DFT results

- monoclinic TaV3Co4Ge4 (Cc, no. 9): HSE12 (remark: doubtful: it includes the strain energy of another functional's geometry) relative energy vs. Pm ordering 2.185 meV/atom